Computed values

C4H6N8O4 (space group Fdd2, no. 43) by r²SCAN + spin-orbit coupling → r2SCAN gap with SOC 3.46 eV
CaYAgS3 (space group C2/m, no. 12) by r²SCAN + spin-orbit coupling → r2SCAN gap with SOC 0.98 eV
alpha-PdCl2 (space group Pnnm) by r²SCAN + spin-orbit coupling → r2SCAN gap with SOC 0.98 eV
C9H10O2 (space group P21, no. 4) by r²SCAN + spin-orbit coupling → r2SCAN gap with SOC 4.34 eV